Calculated properties

Within r2SCAN, Cu2 Mo1 Nb1 Ti2 (P4mm) is found to have a density of 7.62 g/cm³, an energy above competing phases of 3 meV/atom, a cohesive energy of 4.99 eV/atom and a states at Fermi level of 0.71 per eV per atom.
Ac1 Ir2 P1 (P6₂22) was studied in PBE, where its magnetic moment equals 0.0 μB per atom.
Within PET-OMat-S (machine-learned potential), Cu2 Li1 (P-3m1) is found to have a formation energy of 0.0 eV per atom.
Within PET-OMAD-S (machine-learned potential), La2 O6 W1 (I-42m) (remark: without LO-TO splitting) is found to have a highest zone-center phonon of 943 cm⁻¹.
Within PET-OMAD-S (machine-learned potential), zinc-blende cadmium sulfide is found to have a shear modulus (Hill average) of 16.51 GPa, a Young's modulus (Hill average) of 45.37 GPa, an elastic constant C11 of 72.12 GPa, an elastic constant C12 of 53.97 GPa, an elastic constant C44 of 24.64 GPa and a highest zone-centre vibration of the computed cell of 279.1 cm⁻¹. When CdS (hexagonal, P63mc) is measured, the shear modulus is 15 GPa (293 K, polycrystal average from single-crystal data) and the Young's modulus is 42 GPa (polycrystal, 293 K).
Within r2SCAN+U, Mn1 Na3 Nb1 O5 (P-1) is found to have a density of 4.22 g/cm³ and an energy above competing phases of 26 meV/atom.
SiGe (Cm) (-1.6% biaxial strain in the (001) plane) was studied in PBE, where its longest distance from Si to its first shell of neighbours equals 2.448 Å and its strain normal to the (001) plane equals 0.631 %.
Within r2SCAN, LiBS4 (C2/c) is found to have a density of 2.14 g/cm³, an energy above competing phases of 82 meV/atom and a cohesive energy of 3.81 eV/atom.
vanadium monoxide (P6₃/mmc) was studied in r2SCAN+U, where its shear modulus equals 107 GPa and its Young's modulus equals 269 GPa.
Within PBEsol, fluorite-type SrCl2 (Fm-3m) (-1.5% uniaxial strain along [111]) is found to have a lattice constant a of 6.894 Å, a density of 3.215 g/cm³, a mean distance to the nearest neighbour of 2.959 Å, a shortest distance from Cl to its first shell of neighbours of 2.959 Å, a longest distance from Cl to its first shell of neighbours of 2.994 Å and a mean transverse strain of 0.570 %. Experiment gives unstrained SrCl2 (fluorite type, Fm-3m) a = 6.977 Å. Experiment gives unstrained SrCl2 (fluorite, Fm-3m) a density of 3.052 g/cm³ (300 K, X-ray).
Within r2SCAN, Be1 Si1 U1 (P6₃/mmc) (treated as non-magnetic) is found to have a theoretical band gap of 0.0 eV.
Within PBEsol, Cu1 K1 Te1 (P4/nmm) (remark: doubtful) is found to have a mean electronic relative permittivity of 8.399 and a long-wavelength refractive index (mean over directions) of 2.898.
Within r2SCAN, for the best-conducting or the mean polarisation, Li12BaSn (Fm-3c) is found to have an energy of the lowest plasmon for the best-conducting or the mean polarisation of 8.33 eV.
Within PBE+D3(BJ), a sheet of Ga2SeS (two layers, turned 180°, S over a hollow) is found to have a binding energy of the two layers of 0.291 J/m².
Within PBEsol, ordered Hf₀.₇₅Zr₀.₂₅N (P-6m2) is found to have a bulk modulus of 276 GPa.
Within r2SCAN, Ag1 Ba1 F4 (I4/mcm) is found to have a largest atomic moment of 0.57 μB, a magnetisation of 0.00 T and a lead of parallel spins over the best other order of -2 meV per magnetic atom.
Within r2SCAN, antifluorite lithium telluride is found to have an electron effective mass of 0.35 electron masses.
Within r2SCAN, of the electrons alone, at long wavelengths, Cd1 Sc2 Se4 (Fd-3m) is found to have a birefringence of 0.000 and a refractive index of 2.761.
Nb2 Ru3 Sc1 (P-3m1) was studied in r2SCAN, where its volume equals 16 Å³ per atom.
magnesium hafnate (R3c) was studied in PBE, where its density equals 7.13 g/cm³, its energy above competing phases equals 18 meV/atom and its cohesive energy equals 6.59 eV/atom.
yttrium phosphide (Fm-3m) was studied in r2SCAN, where its density of states within about 0.2 eV of the Fermi level equals 0.074 states/eV per atom.
A nanosheet of CdI2-type tin diselenide (4 monolayers) was studied in PET-MAD-S 1.6+D3(BJ) (machine-learned potential), where its cleavage energy equals 0.3 J/m².
Li3Co5O8 (R-3m) was studied in r2SCAN+U, where its theoretical least direct gap equals 1.78 eV.
Within PBEsol, half-Heusler hafnium nickel tin (F-43m) is found to have a lowest optical phonon at the zone centre (negative if imaginary) of 173.1 cm⁻¹, a mean lattice thermal conductivity at 300 K of 18.56 W/(m K) and a mean lattice thermal conductivity at 300 K with a single isotope of each element of 19.30 W/(m K). Experiment gives HfNiSn (F-43m) a thermal conductivity of 7 W/(m K) (half-Heusler, MgAgAs type, 298 K).